{"formula": "GdRuPdSi2", "sg": "I-4m2", "xc": "DFT-PBE", "volume of the conventional unit cell (10 atoms) [Å³]": 169.6}
{"formula": "Gd4LuSc3O12", "sg": "P-1", "xc": "DFT-PBE", "volume of the unit cell [Å³]": 261.7, "number of formula units Z": 1}
{"formula": "Cd2Hg3SSeTe3", "sg": "Cm", "xc": "DFT-PBEsol", "unit-cell volume [Å³]": 621.6, "number of atoms in the cell": 20}
{"formula": "Bi2O3", "sg": "P63mc", "xc": "DFT-r2SCAN", "unit cell volume (20 atoms) [Å³]": 305.0}
{"formula": "GeSiO3", "sg": "R-3", "xc": "rev-vdW-DF2", "conventional cell volume (hexagonal axes, Z = 6) [Å³]": 371.0, "volume per atom [Å³]": 12.37}
{"formula": "CdGa2HfO6", "sg": "P-3m1", "xc": "DFT-PBEsol", "unit cell volume (Z = 1) [Å³]": 117.1}
{"formula": "Ba2GeO4", "sg": "P21/c", "xc": "DFT-r2SCAN", "cell volume [Å³]": 477.4, "number of formula units Z": 4, "volume per atom [Å³]": 17.05}
{"formula": "K4SbTaO6", "sg": "P3", "xc": "SevenNet-l3i5+D3(BJ) (machine-learned potential)", "unit cell volume (Z = 1) [Å³]": 204.9, "volume per atom [Å³]": 17.07}
{"formula": "α-Ta", "xc": "EAM (force field)", "volume of the unit cell [Å³]": 36.07, "number of atoms in the cell": 2}
{"formula": "Cd3ZnTe2S2", "sg": "Pmm2", "xc": "MACE-MPA-0 (machine-learned potential)", "volume of the unit cell [Å³]": 234.5, "number of atoms in the cell": 8, "volume per atom [Å³]": 29.31}
{"formula": "PbMn2SeTe2", "sg": "P3m1", "xc": "SevenNet-0 (machine-learned potential)", "remark": "not the ground state", "conventional cell volume (6 atoms) [Å³]": 201.4}
{"formula": "Hf2As2S", "sg": "P-3m1", "xc": "PET-OMat-S+D3(BJ) (machine-learned potential)", "cell volume [Å³]": 104.2, "number of atoms in the cell": 5}
{"formula": "CsKH2I4", "sg": "I422", "xc": "DFT-r2SCAN", "volume of the unit cell [Å³]": 631.8, "number of formula units Z": 2}
{"formula": "Rb2TeI6", "sg": "Fm-3m", "xc": "revPBE+D3", "unit cell volume [Å³]": 1562, "number of atoms in the cell": 36}
{"formula": "ZrAu2Zn2", "sg": "Cmcm", "xc": "DFT-r2SCAN", "unit-cell volume [Å³]": 342.6, "number of formula units Z": 4}
{"formula": "Sb2GaP2As", "sg": "Imm2", "xc": "DFT-PBE", "unit-cell volume (12 atoms) [Å³]": 326.4}